At the r²SCAN level, the 119Sn Mössbauer spectrum of monoclinic F6Sn2Sr in C2/c, #15 shows a Sn isomer shift δ (vs. CaSnO3 or SnO2) of 3.26 mm/s, a Sn Mössbauer ΔEQ of 1.83 mm/s, an electric field gradient Vzz at Sn of -21.7 ×10²¹ V/m² and a ηQ(Sn) of 0.35.